- BAl₄As₄Sb in No. 44: DFT-PBEsol lowest zone-center optical phonon frequency (negative if imaginary) 47.86 cm^-1, mean coefficient of linear thermal expansion at room temperature 3.222 ppm/K, Grüneisen γ(300 K) 0.436, heat capacity at constant pressure (300 K) 218.2 J/(mol K), entropy at 298.15 K 284.0 J/(mol K)
- Nb₃Ti in No. 123: DFT-r2SCAN lowest zone-center optical phonon frequency (negative if imaginary) 99.10 cm^-1, mean coefficient of linear thermal expansion at room temperature 8.708 ppm/K, Grüneisen γ(300 K) 1.772, heat capacity at constant pressure (300 K) 101.40 J/(mol K), entropy at 298.15 K 149.72 J/(mol K)
- half-Heusler ZnLiN: DFT-PBEsol lowest zone-center optical phonon frequency (negative if imaginary) 340.4 cm^-1, mean coefficient of linear thermal expansion at room temperature 13.52 ppm/K, Grüneisen γ(300 K) 1.550, heat capacity at constant pressure (300 K) 58.23 J/(mol K), entropy at 298.15 K 53.82 J/(mol K)
- CdBiP in I212121: DFT-r2SCAN lowest zone-center optical phonon frequency (negative if imaginary) 38.20 cm^-1, mean coefficient of linear thermal expansion at room temperature 8.917 ppm/K, Grüneisen γ(300 K) 0.653, heat capacity at constant pressure (300 K) 71.28 J/(mol K), entropy at 298.15 K 126.72 J/(mol K)